Computed values

* hexagonal Si₃N₄(101̄0) contacted by hexagonal Ru(0001): r²SCAN+rVV10 with HSE06 band edges (remark: this method failed a lab check: a barrier's change between two metals on one substrate) electron barrier 3.64 eV, hole barrier 2.15 eV
* Ca(001)/baddeleyite-structured HfO₂(001) stack: r²SCAN+rVV10 with HSE06 band edges electron barrier 0.96 eV
* hexagonal AlN(101̄0) contacted by tetragonal NbRu(111), coincidence cell 2: r²SCAN+rVV10 with HSE06 band edges (remark: this method failed a lab check: a barrier's change between two metals on one substrate) electron barrier 2.74 eV, hole barrier 2.90 eV
* P63/mmc Dy(0001) on I41/amd YVO4(100): r²SCAN+rVV10 with HSE06 band edges (remark: this method failed a lab check: a barrier's change between two metals on one substrate; 4f levels left out) electron barrier 0.270 eV, hole barrier 4.18 eV
* WSi₂/Si(111), with segregated Te: r²SCAN with HSE06 band edges (remark: this method failed its lab check) electron barrier 0.42 eV, hole barrier 0.70 eV
* orthorhombic Ba₂In₂O₅(100) contacted by cubic ScPd₃(100): r²SCAN+rVV10 with HSE06 band edges (remark: this method failed a lab check: a barrier's change between two metals on one substrate) electron barrier 0.49 eV, hole barrier 1.69 eV
* YCo3 on α-Ga2O3(0001): r²SCAN with HSE06 band edges (remark: this method failed its lab check) electron barrier 0.34 eV, hole barrier 4.28 eV
* Au/H-terminated diamond(001): r²SCAN with HSE06 band edges (remark: this method failed its lab check) electron barrier 4.96 eV, hole barrier 0.33 eV
* cubic BAs(110) contacted by face-centered cubic Th(100): r²SCAN+rVV10 with HSE06 band edges (remark: this method failed a lab check: a barrier's change between two metals on one substrate) electron barrier 1.34 eV, hole barrier 0.418 eV
* monolayer MoTe2 on TaSe2: r²SCAN+rVV10 with HSE06 band edges (remark: this method failed a lab check: a barrier's change between two contacts, against spectra) electron barrier 1.35 eV, hole barrier 0.025 eV
* Pm-3m YbHg(100) on R-3c IrF3(01-12): r²SCAN+rVV10 with HSE06 band edges (remark: this method failed a lab check: a barrier's change between two metals on one substrate) electron barrier 2.15 eV, hole barrier 1.08 eV
* tetragonal InGaSb₂(112) [zincblende (110)] contacted by A15 W(110): r²SCAN+rVV10 with HSE06 band edges (remark: this method failed a lab check: a barrier's change between two metals on one substrate) electron barrier 0.0972 eV, hole barrier 0.0153 eV
* Fe(110) on ZrO2(210) (polar orthorhombic hafnia structure): r²SCAN+rVV10 with HSE06 band edges electron barrier 1.65 eV
* orthorhombic GeS(100) contacted by cubic LaSe(100): r²SCAN+rVV10 with HSE06 band edges (remark: this method failed a lab check: a barrier's change between two metals on one substrate) electron barrier 0.205 eV, hole barrier 1.48 eV
* hexagonal MoTe₂(0001) contacted by FeB-type ZrGe(001): r²SCAN+rVV10 with HSE06 band edges (remark: this method failed a lab check: a barrier's change between two metals on one substrate) electron barrier 0.291 eV, hole barrier 0.917 eV
* cubic ZnTe(110) contacted by tetragonal Nb₅Ge₃(110): r²SCAN+rVV10 with HSE06 band edges (remark: this method failed a lab check: a barrier's change between two metals on one substrate) electron barrier 0.97 eV, hole barrier 1.07 eV
* Tl(0001)/β-silicon nitride-structured Si₃N₄(0001) stack: r²SCAN+rVV10 with HSE06 band edges electron barrier 3.68 eV
* ErSi/Si(110), with segregated Ge: r²SCAN with HSE06 band edges (remark: this method failed its lab check; 4f levels left out) electron barrier 0.52 eV, hole barrier 0.60 eV
* orthorhombic La₃TaO₇(001) contacted by NaCl-type ThP(100): r²SCAN+rVV10 with HSE06 band edges (remark: this method failed a lab check: a barrier's change between two metals on one substrate) electron barrier 1.00 eV, hole barrier 3.93 eV
* Sr on AlGaSb2(001): r²SCAN with HSE06 band edges (remark: this method failed a lab check: a barrier's change between two contacts on one III–V crystal; this method failed a lab check: a barrier's change between two nitrides or other such compounds on Si or Ge) electron barrier 0.37 eV, hole barrier 0.48 eV
* a-Y₂Zn₂O₅/4H-SiC gate stack: r²SCAN with hybrid band edges (remark: a learned potential made the glass; this method failed a lab check: barrier for electrons) electron barrier -1.02 eV
* a-Hf₀.₆Ga₀.₄O₁.₈/single-layer WS₂ gate stack: r²SCAN with hybrid band edges (remark: a learned potential made the glass; this method failed its lab check) electron barrier 1.293 eV, hole barrier 2.392 eV
* monoclinic Ga₂O₃(100) contacted by tetragonal NbTe₄(100): r²SCAN+rVV10 with HSE06 band edges (remark: this method failed a lab check: a barrier's change between two metals on one substrate) electron barrier 1.29 eV, hole barrier 2.87 eV
* cubic InAs(100) contacted by tetragonal CoPt(001): r²SCAN+rVV10 with HSE06 band edges (remark: this method failed a lab check: a barrier's change between two metals on one substrate) electron barrier -0.03 eV, hole barrier 0.32 eV